Simulation summary

According to r²SCAN, Na₁₅Sn₄ [I-43d, #220] has a unscreened plasma energy of free electrons of 0.98 eV, a lowest plasmon of 8.89 eV, a sunlight absorbed by an opaque piece of 52 %, a daylight through a 10 nm film of 31 % and a mean interband ε2 from 800 to 2500 nm of 14.
According to r²SCAN, Mo₅As₄ [I4/m, #87] has a unscreened plasma energy of free electrons of 3.34 eV, a least unscreened plasma energy over polarisations of 2.40 eV, a lowest plasmon of 22.70 eV, a sunlight absorbed by an opaque piece of 47 %, a daylight through a 10 nm film of 23 % and a width of hyperbolic range of 0.00 eV.
At the r²SCAN level, HoNiGe₂ [Cmcm, #63] shows a unscreened plasma energy of free electrons of 4.65 eV, a least unscreened plasma energy over polarisations of 3.60 eV, a lowest plasmon of 16.78 eV, a sunlight absorbed by an opaque piece of 44 %, a daylight through a 10 nm film of 28 % and a width of hyperbolic range of 0.00 eV.
According to r²SCAN, LaY2Rh3 [P-3m1] has a unscreened plasma energy of free electrons of 4.01 eV, a lowest plasmon of 11.26 eV, a plasmonic quality −ε1/ε2 at 633 nm of 0.18, a sunlight absorbed by an opaque piece of 42 %, a daylight through a 10 nm film of 38 % and a width of hyperbolic range of 0.00 eV.
According to r²SCAN, Y₆Zn₂₃P [Fm-3m, #225] has a unscreened plasma energy of free electrons of 3.30 eV, a lowest plasmon of 13.23 eV, a plasmonic quality −ε1/ε2 at 633 nm of 0.06, a sunlight absorbed by an opaque piece of 38 %, a daylight through a 10 nm film of 20 % and a mean interband ε2 from 800 to 2500 nm of 46.
According to r²SCAN, Rh₈Ir [I4/mmm, #139] has a unscreened plasma energy of free electrons of 8.23 eV, a lowest plasmon of 9.08 eV, a plasmonic quality −ε1/ε2 at 633 nm of 1.1, a sunlight absorbed by an opaque piece of 16 %, a daylight through a 10 nm film of 10 % and a width of hyperbolic range of 0.00 eV.
According to r2SCAN+rVV10, BaSrIrCu [R3m] has a unscreened plasma energy of free electrons of 2.10 eV, a least unscreened plasma energy over polarisations of 1.85 eV, a lowest plasmon of 8.86 eV, a sunlight absorbed by an opaque piece of 50 %, a daylight through a 10 nm film of 38 % and a width of hyperbolic range of 0.00 eV.
According to r²SCAN, SrIr2Sb2 [P21/m] has a unscreened plasma energy of free electrons of 3.71 eV, a least unscreened plasma energy over polarisations of 2.37 eV, a lowest plasmon of 16.34 eV, a plasmonic quality −ε1/ε2 at 633 nm of 0.32, a sunlight absorbed by an opaque piece of 43 % and a daylight through a 10 nm film of 35 %.
According to r2SCAN+rVV10, Bi₂AsSe [R-3m, #166] has a unscreened plasma energy of free electrons of 7.24 eV, a least unscreened plasma energy over polarisations of 6.24 eV, a lowest plasmon of 6.97 eV, a plasmonic quality −ε1/ε2 at 633 nm of 1.0, a sunlight absorbed by an opaque piece of 21 % and a daylight through a 10 nm film of 10 %.
At the r²SCAN level, Nb2Cr3Ga [R-3m] shows a unscreened plasma energy of free electrons of 4.24 eV, a least unscreened plasma energy over polarisations of 4.12 eV, a lowest plasmon of 20.69 eV, a sunlight absorbed by an opaque piece of 37 %, a daylight through a 10 nm film of 13 % and a width of hyperbolic range of 0.00 eV.
At the r²SCAN level, ordered NiRhAs₀.₅P₀.₅ [P4mm, #99] shows a unscreened plasma energy of free electrons of 3.27 eV, a least unscreened plasma energy over polarisations of 2.94 eV, a lowest plasmon of 20.07 eV, a sunlight absorbed by an opaque piece of 48 %, a daylight through a 10 nm film of 22 % and a width of hyperbolic range of 0.00 eV.
At the r²SCAN level, Y₂Pt₂In [Cmmm, #65] shows a unscreened plasma energy of free electrons of 4.32 eV, a least unscreened plasma energy over polarisations of 3.26 eV, a lowest plasmon of 12.54 eV, a plasmonic quality −ε1/ε2 at 633 nm of 0.11, a sunlight absorbed by an opaque piece of 43 % and a daylight through a 10 nm film of 31 %.